formula, space group, method, result
1L GaTe/Pb(111) interface, -, r2SCAN+rVV10, unrelaxed work of separation 0.329 J/m²; spacing 3.512 Å; work function of the contact 3.849 eV; change of vacuum level on adding the sheet 0.095 eV
Pt5Cu, P4/mmm, PBEsol, volume 14.4 Å³ per atom
LiBaInTe2 (lithium barium indium telluride), R3m, r2SCAN, calculated band gap 1.70 eV
intermetallic Mg2Au2Al3, C2/m, r2SCAN, wavelength (dip in reflectance) 520 nm; reflectance (dip in reflectance) 61 %